orthorhombic LaRuCu (space group Imma) by DFT-r2SCAN -> quadrupole coupling size (Ru) 59.1 MHz, highest NQR line (Ru) 17.3 MHz, field gradient Vzz (Cu) -5.64 ×10²¹ V/m², field gradient's asymmetry (Cu) 0.11, quadrupole coupling size (Cu) 30.0 MHz, highest NQR line (Cu) 15.0 MHz
rhombohedral YInS₂ (space group R3̄m) by DFT-r2SCAN -> magnetic moment 0.00 μB per atom
monoclinic SrBO₂(OH) (space group P2₁/c) by DFT-r2SCAN -> electron effective mass 0.52 electron masses
tetragonal Sc₂HfPt₃SnSb₂ (space group I4̄m2) by DFT-HSE06 -> calculated least direct gap 1.08 eV, calculated band gap with spin-orbit coupling 0.89 eV
Pa-3 ZnSe2(100) on Pm-3m BaSnO3(100) by r²SCAN+rVV10 -> work of separation 0.647 J/m², shortest distance across 1.95 Å, interface dipole 0.408 eV
trigonal SrMg₅Bi₄ (space group P3̄m1), holes in the valence band by HSE06 with spin–orbit coupling -> highest power factor over relaxation time (600 K) 8.7 ×10¹⁰ W/(m K² s), highest power factor over relaxation time (900 K) 13 ×10¹⁰ W/(m K² s)
triclinic C₂₄H₂₆CuO₄ (space group P1̄) by r²SCAN+rVV10 -> electrons per atom (filled shells, Cu 3d) 9.2, band centre from the valence band top (filled shells, Cu 3d) -2.44 eV, electrons per atom (filled shells, H 1s) 0.7, band centre from the valence band top (filled shells, H 1s) -5.73 eV, electrons per atom (filled shells, C 2p) 2.8, band centre from the valence band top (filled shells, C 2p) -5.19 eV
monoclinic Sr₂AgAl₃ (space group Cm) by DFT-r2SCAN -> mean Bader basin volume (Sr) 20.3 Å³, mean Bader basin volume (Ag) 31.3 Å³, mean Bader basin volume (Al) 26.6 Å³
orthorhombic CaMnO₂ (space group Pmmn), 4 + 4 superlattice by PBEsol+DMFT (remark: not the ground state) -> largest lasting moment of a d shell in the paramagnet 4.861 μB, largest instantaneous moment of a d shell 4.874 μB
monoclinic LaMnN₃ (space group C2/m) by DFT-r2SCAN -> electron mass (at 15° from the normal to the ab plane) 0.71 m_e, electron mass (at 15° from a) 1.4 m_e, electron mass (along b) 1.6 m_e
K3Na4Hg4 (space group Immm) by DFT-r2SCAN -> interband ε2 (0.5 eV) 53, interband ε2 (0.75 eV) 32, interband ε2 (1 eV) 25, interband ε2 (1.25 eV) 23, interband ε2 (1.5 eV) 14, interband ε2 (2 eV) 5.5
tetragonal Ac₃Ta₂N₅S₂ (space group I4/mmm) by r²SCAN shifted to the HSE06 gap -> calculated onset above band gap 0.23 eV, onset of direct absorption at 10 per μm 2.08 eV, direct absorption at 589 nm 10 per μm, efficiency of an ideal solar cell 0.5 μm thick by direct absorption 25.6 %
monoclinic LaGaTiO₅ (space group C2/c), mobile electrons by HSE06 with spin–orbit coupling -> Seebeck coefficient at 600 K (doping 1e+18 per cm³) -729 μV/K, Seebeck coefficient at 600 K (doping 1e+19 per cm³) -531 μV/K, Seebeck coefficient at 600 K (doping 1e+20 per cm³) -341 μV/K, Seebeck coefficient at 600 K (doping 1e+21 per cm³) -183 μV/K
BaSrF2 (space group C2/m) by DFT-r2SCAN -> lattice constant a 7.705 Å, lattice constant b 4.451 Å, lattice constant c 7.104 Å, density 3.844 g/cm³, mean distance to the nearest neighbour 2.503 Å, mean distance from Ba to its 6 nearest neighbours 2.716 Å
monoclinic potassium tetraamidozincate (K₂Zn(NH₂)₄) (space group P2₁/c) by DFT-r2SCAN -> electron mass (at 8° from the normal to the ab plane) 0.43 m_e, electron mass (along b) 0.44 m_e, electron mass (at 8° from a) 0.49 m_e
hexagonal boron phosphide (BP) (space group P6₃/mmc), at 2 GPa by HSE12s -> density of states within about 0.2 eV of the Fermi level 0.201 states/eV per atom, mean Fermi velocity 12.16 10⁵ m/s